Computed values

1. Pt2LaAs2 in I4/mmm, No. 139: DFT-r2SCAN unscreened free-electron (Drude) plasma energy 5.38 eV, unscreened plasma energy (minimum over polarisation directions) 3.90 eV, ħω of the lowest plasmon 11.88 eV, localized surface plasmon resonance quality factor −ε1/ε2 at 633 nm 0.19, total solar absorptance of an opaque surface 42 %, light transmittance τv of a 10 nm layer 36 %
2. PtPbPO6 in P312, on the lattice of PtPbAsO6: DFT-PBEsol mean density of states in a window of roughly ±0.2 eV centred on EF 0.729 states/eV per atom
3. Co3CdP8O24 in C2, No. 5: r2SCAN+U total magnetic moment per atom 0.0 μB per atom
4. Ga2ZnBaSi in I-4m2, No. 119: DFT-r2SCAN atomic volume 21 Å^3/atom
5. La5Zn4In in P4/mmm: DFT-r2SCAN Vzz at the In nucleus -8.01 ×10²¹ V/m², ηQ(In) 0.00, absolute value of eQV_zz/h at the indium nucleus 149 MHz, max. NQR freq. (In) 24.9 MHz
6. ZnAu2AgBa in I-4m2, No. 119: MACE-MPA-0 (machine-learned potential) formation energy -0.4 eV per atom
7. Tl2Sb3Te6 in R-3m: r2SCAN+rVV10, from the Fermi surface mean plasma energy ħω_p 2.30 eV
8. RbGdAgTe3 in Cmcm: r2SCAN+rVV10 Ag 4d projected DOS at the Fermi level (states/eV per Ag atom) 0.30, Gd 5d projected DOS at the Fermi level (states/eV per Gd atom) 0.17, Gd 4f projected DOS at the Fermi level (states/eV per Gd atom) 0.053, Te 5s projected DOS at the Fermi level (states/eV per Te atom) 0.004, Te 5p projected DOS at the Fermi level (states/eV per Te atom) 1.03
9. Cu2PdCa2 in Immm, No. 71: DFT-r2SCAN hyperbolic spectral bandwidth Δ(ħω) 0.00 eV, average interband ε₂ between 800 and 2500 nm 25
10. CuBiBa2O6 in I4/mmm, No. 139: DFT-r2SCAN atomic volume 14 Å^3/atom
11. AgTaBa in Pmmn, No. 59: PET-MAD, harmonic, on a structure that the potential relaxed and DFT didn't MLIP-predicted lowest ω_opt(Γ) (< 0 if imaginary) 4 cm^-1, highest zone-centre mode wavenumber from an ML force field neglecting LO/TO splitting 154 cm^-1, lowest cell-doubling zone-boundary phonon frequency (MLIP, imaginary modes shown as negative) 2 cm^-1, largest imaginary phonon frequency from a machine-learning potential (given as negative, 0 if none) 0 cm^-1, highest phonon wavenumber calculated with a machine-learning force field 160 cm^-1, average vibrational frequency calculated with a machine-learned force field 86 cm^-1
12. rutile MgF2 in P4_2/mnm, No. 136, sulfur substituting for fluorine: r2SCAN with HSE06 band edges (remark: further charges may be stable) (+1/0) CTL above the VBM 2.83 eV, donor ionization energy (+1/0) 6.64 eV, acceptor ionization energy (0/−1) 5.70 eV, (0/−1) CTL below the CBM 3.77 eV
13. WMo2Se2S4 in P-6m2: r2SCAN+rVV10 shifted to the HSE06 gap n∞ 3.45, optical permittivity ε_opt 11.9, real part of the complex refractive index at 589 nm 4.21, optical birefringence (λ → ∞) 0.782, double refraction for 589 nm light 1.454, direct absorption edge (α = 1 μm⁻¹) 1.89 eV
14. IrCoSi in P6_3/mmc, No. 194: optB88-vdW mean density of states in a window of roughly ±0.2 eV centred on EF 0.660 states/eV per atom
15. β-AlAgO2, manganese substituting for aluminum: r2SCAN with HSE06 band edges (remark: further charges may be stable) N_unpaired (q = +2) 2, N_unpaired (q = +1) 3, N_unpaired (q = 0) 4
16. Ni(VO)2(PO4)2·4H2O in I4/m: r2SCAN+U and HSE06 optical permittivity ε_opt 2.82, ionic contribution to the dielectric constant 2.98, RI 1.68, linear birefringence 0.004, reflectance R (hν < Eg) 0.064, electronic polarisability 23.3 Å³ per formula unit
17. PbNb2 in I4/mmm, No. 139: DFT-PBEsol theoretical Eg 0.0 eV
18. GaAu3Ba4 in Pmm2, No. 25: DFT-r2SCAN reflectance at 450 nm 33 %, reflectance at 550 nm 47 %, reflectance at 633 nm 53 %, reflectance at 650 nm 54 %
19. Sn3Sc2La3 in P6_3/mcm, No. 193: DFT-r2SCAN total magnetic moment per atom 0.3 μB per atom
20. VSc2C3 in Pbam, No. 55: DFT-r2SCAN total magnetic moment per atom 0.0 μB per atom
21. CrAlGaF6 in C2, No. 5: r2SCAN+U average spin moment ms per Cr site including the moments it induces 4 Bohr magnetons
22. amorphous Al38Zr24Ta21Nb17 oxide: r2SCAN+rVV10 (remark: a learned potential made the glass; this method failed its lab check; its conductivities tend to be low) vibrational thermal conductivity at 600 K in the Allen–Feldman model 1.09 W/(m·K)
23. U3NiNa4N8 in C2/m, No. 12: r2SCAN shifted to the HSE06 gap n∞ 2.60, optical permittivity ε_opt 6.78, real part of the complex refractive index at 589 nm 2.92, optical birefringence (λ → ∞) 0.746, double refraction for 589 nm light 0.955, direct absorption edge (α = 1 μm⁻¹) 2.28 eV
24. InGaAs2(112) [zincblende (110)]/ZrCl2(0001): r2SCAN+rVV10 W_sep 0.20 J m⁻², shortest nearest-neighbour distance across the interface 3.52 Å, interface dipole Δ 0.15 eV